Computed values

lithium gold titanium sulfide (Li2Au2TiS4) (space group I-42m, no. 121) by SG4 => hole effective mass mh* harmonically averaged over directions 0.576 m0
zirconium rhodium phosphide (ZrRhP) (space group Pnma, no. 62) by HSE06+SOC => thermopower S (undoped, a direction, 300 K) 24 uV/K, thermopower S (undoped, a direction, 600 K) 14 uV/K, thermopower S (undoped, a direction, 900 K) 3 uV/K, thermoelectric power of the undoped crystal parallel to the b axis at room temperature 26 uV/K, thermoelectric power of the undoped crystal parallel to the b axis at 600 K 1 uV/K, thermoelectric power of the undoped crystal parallel to the b axis at 900 K -19 uV/K
sphalerite-type cadmium telluride, Ru at the Cd position, in the growth regime where the defect forms most readily by r2SCAN+rVV10 with HSE06 band edges => formation energy (EF = Eg/2) 2.64 eV
Ca3TeSe2 (space group P-3m1) by r2SCAN+rVV10 => maximum phonon frequency 254 1/cm, highest zone-center longitudinal optical phonon frequency 254 1/cm, average phonon frequency ⟨ω⟩ 145 1/cm, equivalent Debye temperature for the first phonon frequency moment 277 K, maximum phonon gap 0 1/cm, ZPE 26.9 meV atom⁻¹
intermetallic NbVPt2 (space group Cmmm, no. 65) by DFT-r2SCAN => Nb-4d N(EF) per eV per Nb atom 0.81, V-3d N(EF) per eV per V atom 0.93, Pt-5d N(EF) per eV per Pt atom 0.21
ordered Mg0.75Zn0.25O (space group P4/mmm, no. 123), Al at the Zn position by DFT-HSE06 => donor level (0/+1) above Ev 4.49 eV, donor level (0/+1) below Ec 0.03 eV
rubidium bismuth neptunium sulfide (Rb3Bi2NpS6) (space group C2/m, no. 12) by r2SCAN+rVV10 => largest spin magnetic moment in an atom-centered sphere 3.67 μ_B
YN (space group P63/mmc) by DFT-HSE06 => formation energy from the elements -1.45 eV/atom [lab value: YN (fcc, Fm-3m): formation enthalpy -71.5 kcal/mol (298 K)]
NbOBr2Cl (space group C2) by r2SCAN+rVV10 => principal EFG component Vzz at the Nb site -20.2 ×10²¹ V/m², electric field gradient asymmetry η at the niobium nucleus 0.27, Nb quadrupolar coupling constant CQ (absolute value) 156 MHz, maximum niobium nuclear quadrupole resonance (NQR) frequency 25.9 MHz, principal EFG component Vzz at the O site -1.63 ×10²¹ V/m², electric field gradient asymmetry η at the oxygen nucleus 0.49
calcium lanthanum aluminum oxide (CaLaAl3O7) (space group Cmm2, no. 35), (100)-oriented surface, outermost layer a half-occupied layer of O, subsurface La2Al2O4, from the bulk band edges by DFT-HSE06 => surface ionisation energy 7.24 eV
mercury manganese fluoride (HgMnF6) (space group R-3, no. 148) by DFT-HSE06 => calculated E_gap 4.36 eV
alpha-potassium bifluoride by DD-r2SCANH => calculated E_gap 13.57 eV
LaGaOS2 (space group Pbcm), O vacancy, in the growth that favours it most by r2SCAN with HSE06 band edges (remark: further charges may be stable) => formation energy (EF = Eg/2) 1.16 eV
silver copper fluoride (Ag2CuF4) (space group I4/mmm, no. 139) by r2SCAN+U => magnetization M 0.00 Bohr magnetons per atom
I2 O1 Ra2 (space group Ibam, no. 72) by r2SCAN+rVV10 => principal EFG component Vzz at the Ra site 35.0 ×10²¹ V/m², electric field gradient asymmetry η at the radium nucleus 0.38, principal EFG component Vzz at the O site -0.70 ×10²¹ V/m², electric field gradient asymmetry η at the oxygen nucleus 0.16, O quadrupolar coupling constant CQ (absolute value) 0.432 MHz, maximum oxygen nuclear quadrupole resonance (NQR) frequency 0.129 MHz
1T-TiTe2 (space group P-3m1), +0.5% uniaxial strain along [1-100] by DFT (LDA) => minimum optical phonon frequency ω_min at the Γ point (imaginary modes negative) 103.4 1/cm